We ran AM05+SOC on MoCo2 (space group Immm) (remark: another spin order may be lower) and found that its total spin moment per formula unit is 1.14 μB. When YTc4Ge2 (space group P42/mnm) is calculated with r²SCAN, the net moment per formula unit is 0.00 μB. When BFe2Ir (space group I-4) is calculated with r²SCAN, the total spin moment per formula unit is 6.02 μB. When MgNbH4 (space group P4/mmm) is calculated with r²SCAN, the net moment per formula unit is 0.00 μB. We ran r²SCAN on RbPt4Tl (space group Cmmm) and found that its total magnetization is 0.00 μB per formula unit. When Gd2Ge3Zn6 (space group P-62m) is calculated with r²SCAN, the magnetic moment is 0.00 μB/formula unit. When VCu3 (space group Pm-3m) is calculated with HISS (remark: another spin order may be lower), the magnetic moment is 3.47 μB/formula unit. We ran r²SCAN on Br5Cs2Fe2I (space group Cm) (remark: another spin order may be lower) and found that its magnetic moment is 8.0 μB per formula unit. We ran r²SCAN on C3Hf4Pd (space group P63/mmc) and found that its net magnetic moment is 0.00 μB per formula unit. When B4Ni2Ti (space group Immm) is calculated with r²SCAN, the total spin moment per formula unit is 0.00 μB. When As2HgNi2O8 (space group Fddd) is calculated with PBE+U, the total spin moment is 0.00 μB/formula unit. We ran r²SCAN on MnO3Rb3 (space group P21/c) and found that its total magnetic moment per formula unit is 0.00 μ_B. When MnPtS3Se (space group Pm) is calculated with LDA (remark: not the ground state), the magnetic moment per formula unit is 2.92 μB. When BeHgSe2 (space group I-42d) is calculated with r²SCAN, the total spin moment is 0.00 μB per formula unit. We ran r²SCAN on Ca3H9La (space group P3m1) and found that its total spin moment is 0.00 μB/formula unit. When As4Cu3La3 (space group R-3m) is calculated with r2SCAN+rVV10, the net moment per formula unit is 0.00 μB. When sodium fluoborate (space group Pnma) is calculated with r²SCAN, the net magnetic moment is 0.00 μB/formula unit. We ran r²SCAN on AuIn6Sr (space group P4/mmm) and found that its magnetic moment is 0.00 μB/formula unit. When As2Ga3Sb (space group I-4m2) is calculated with r2SCAN+rVV10, the total spin moment per formula unit is 0.00 μB. When CdMg2Se2Te (space group Cmc21) is calculated with r2SCAN+rVV10, the net moment is 0.00 μB/formula unit. We ran r²SCAN on AlGaPd (space group P4/nmm) and found that its total magnetization is 0.00 μB per formula unit. We ran r2SCAN+U on Sr2NpMoO6 (space group P21/c) and found that its magnetic moment is 5.0 μB/formula unit. We ran PBE on L11 CoPt and found that its magnetic moment is 2.11 μB per formula unit. We ran r²SCAN on InSb4ScSr3 (space group Pmn21) and found that its net moment per formula unit is 0.00 μB. When Fe6NPd2 (space group Fm-3m) is calculated with r²SCAN, the magnetic moment is 17.88 μB per formula unit. We ran HSE06+D3 on AuCsO (space group I4/mmm) and found that its total magnetic moment is 0.00 μB/formula unit. When Heusler Co2MnGa (space group Fm-3m) is calculated with r²SCAN, the total spin moment is 4.4 μB per formula unit. When S7Se3Sn3V2 (space group P3m1) is calculated with TASK (remark: another spin order may be lower), the net moment per formula unit is 2.01 μB. We ran r²SCAN on Zr4AlC3 (space group P63/mmc) and found that its magnetic moment per formula unit is 0.00 μB. When KLaO4V (space group Pbcm) is calculated with PBE+U, the magnetic moment is 0.00 μB per formula unit. When Pd6SnV (space group P4/mmm) is calculated with r²SCAN, the net magnetic moment is 0.00 μB/formula unit. We ran r2SCAN+rVV10 on GeSi7 (space group P21) and found that its magnetic moment per formula unit is 0.00 μB.